When Ga2Te2Se (Cc) is calculated with r²SCAN+rVV10 shifted to the HSE06 gap, the calculated onset energy in excess of the band gap Eg is 0.27 eV, the direct absorption edge (α = 10 μm⁻¹) is 2.67 eV, the direct-transition absorption coefficient α(589 nm) is 0.26 per μm and the ideal solar cell efficiency η (thickness L = 0.5 μm, direct absorption) is 16.5 %.

When HfTi3N (Pm-3m) is calculated with DFT-r2SCAN, the calculated band gap Eg is 0.00 eV.

We ran DFT-HSE06 on scheelite-type CaMoO4 (I4_1/a) and found that its bulk elastic modulus is 78 GPa. Measurements on CaMoO4 (I41/a) find a bulk modulus of 81.92 GPa (293 K, adiabatic, Hill average from single-crystal elastic constants).

We ran r²SCAN+rVV10 on C7H4O2SZn (C2/c) and found that its density of states effective mass of holes is 5.4 m_e, its effective density of states in the valence band at 300 K is 3.2e+20 per cm³ and its valence-band separation Ev1 − Ev2 is 0.00 eV.

We ran r²SCAN+rVV10 on the CaSb2O6(10-11)/SnSe2(0001) interface and found that its W_sep is 0.34 J m-2, its shortest interfacial contact distance is 2.88 Å and its interface dipole potential is 0.60 eV.

When Ge substituting for In in InGa3 (P4mm) (1 in 8) is calculated with DFT-r2SCAN (remark: doubtful: the cells may differ in a second way, such as a distortion that only some of them made, so their differences needn't come from the stated change), the substitution energy E_sub is 1.04 eV.

When CaBi2O5 (Cmcm) is calculated with HSE06 with spin–orbit coupling, the relaxation-time-normalized electrical conductivity of the undoped crystal parallel to the c axis at 300 K is 110 ×10¹⁸ per Ω m s, the relaxation-time-normalized electrical conductivity of the undoped crystal parallel to the c axis at 600 K is 110 ×10¹⁸ per Ω m s and the relaxation-time-normalized electrical conductivity of the undoped crystal parallel to the c axis at 900 K is 100 ×10¹⁸ per Ω m s.

When Sr2Ca(BO3)2 (R-3m) is calculated with DFT-r2SCAN, the calculated direct gap Eg^dir is 4.18 eV.

When Mn3NiAl4 (P4/mmm) is calculated with DFT-r2SCAN, the mean atomic volume is 13.3 Å3/atom.

We ran DFT-r2SCAN on MoCoZn2 (P4mm) and found that its number of electrons in occupied 4d states per Mo atom is 5.6, its centroid of the occupied Mo 4d PDOS (EF = 0) is -2.66 eV, its number of electrons in occupied 3d states per Co atom is 7.8, its centroid of the occupied Co 3d PDOS (EF = 0) is -2.62 eV, its number of electrons in occupied 3d states per Zn atom is 10 and its centroid of the occupied Zn 3d PDOS (EF = 0) is -7.71 eV.

We ran DFT-r2SCAN on ZnInGaSe2S2 (P1) and found that its single-crystal elastic constant C44 is 35.2 GPa, its single-crystal elastic constant C55 is 34.5 GPa, its single-crystal elastic constant C66 is 30.5 GPa, its single-crystal elastic constant C14 is -0.2 GPa, its single-crystal elastic constant C15 is 0.3 GPa and its single-crystal elastic constant C16 is 0.7 GPa.

We ran DFT-r2SCAN on TaMnFe (Imma) and found that its g(EF) is 0.51 per eV per atom.